With r2SCAN meta-GGA, we obtain for LiBaB3S6 (#9) an electron Frohlich coupling of 3.20, an electron polaron binding of 95 meV, an electron polaron mass of 3.2 m_e, a hole Frohlich coupling of 3.81, a hole polaron binding of 113 meV and a hole polaron mass of 5.6 m_e.

Calculations on a film of ScPdSb(110) (F-43m) on Cu2HgGeS4(110) (I-42m) with r²SCAN+rVV10 yield a work of separation of 1.81 J/m², a shortest distance across of 2.43 Å and an interface dipole of -1.34 eV.

With r2SCAN meta-GGA, we obtain for Mg2Mo3O8 (#160) an electronic permittivity by r2SCAN of 5.31.

Calculations on Mg4ZnO5 (I4/m) with r²SCAN+D3(BJ) yield a volume of 9.2 Å³/atom.

With r2SCAN meta-GGA, we obtain for Zr2MoMnGe2 (#115) a formation energy of -0.61 eV/atom.

Calculations on xenotime YPO4 (I41/amd) (at 300 K) with r2SCAN meta-GGA yield a lattice thermal conductivity within one 100 nm grain (a) of 9.3 W/(m K), a lattice thermal conductivity within one 100 nm grain (b) of 9.3 W/(m K) and a lattice thermal conductivity within one 100 nm grain (c) of 13 W/(m K).

With r2SCAN meta-GGA, we obtain for SrNF (C2/m) an electron mass (along a) of 0.40 m_e and an electron mass (along b) of 1.2 m_e.

Calculations on Y3Co4Si4 (#71) with r2SCAN meta-GGA yield a resistivity times mean free path along worst axis of 42.2 ×10⁻¹⁶ Ω m² and a spin polarisation of current of 23 %.

Calculations on Be4B6O12Se (#217) with HSE06 hybrid DFT yield a theoretical least direct gap of 8.50 eV and a theoretical band gap with spin-orbit coupling of 8.42 eV.

Calculations on Hf4InAsN2 (#187) with r2SCAN meta-GGA yield an electrons per atom (filled shells, Hf 5d) of 2.8, a band centre from the Fermi level (filled shells, Hf 5d) of -3.40 eV, an electrons per atom (filled shells, In 5s) of 1.1, a band centre from the Fermi level (filled shells, In 5s) of -6.05 eV, an electrons per atom (filled shells, In 5p) of 2.2 and a band centre from the Fermi level (filled shells, In 5p) of -3.13 eV.

Calculations on a neutral Al vacancy defect (Vac_Al) (next to 4 P) in In5Al2N2P5 (#44) (relative to the pure elements, supercell of 28 atoms) with PET-OMat-S (machine-learned potential) yield a formation energy of 4.12 eV.

With r2SCAN meta-GGA, we obtain for Y2Nb3Ge4 (#62) a mean Bader charge (Y) of 1.58 e, a mean Bader charge (Nb) of 0.76 e and a mean Bader charge (Ge) of -1.36 e.

Calculations on HfPd6In (#123) with r2SCAN meta-GGA yield a shear modulus of 71.6 GPa, a Young's modulus of 189 GPa, a Poisson ratio of 0.32, a density of 12.2 g/cm³, a hydrostatic bulk modulus of 174 GPa and a universal anisotropy index of 0.45.

Calculations on a Mg dopant on an Al site (Mg_Al) in B3 aluminum arsenide with r²SCAN with HSE06 band edges (remark: further charges may be stable) yield a transition level above valence band (0/-1) of 0.31 eV and a transition level below conduction band (0/-1) of 1.79 eV.

With r²SCAN+rVV10 and r²SCAN, we obtain for hafnium tetraiodide (#15) a strongest infrared line of 146 cm-1, a strongest infrared line's intensity of 125 km/mol, a total infrared intensity of 445 km/mol and a highest polar longitudinal frequency of 201 cm-1.

With DD-RSH-CAM, we obtain for interstitial Au in Y3Au3Bi4 (I-43d) a transition level above valence band (+1/0) of 0.60 eV and a transition level below conduction band (+1/0) of 0.00 eV.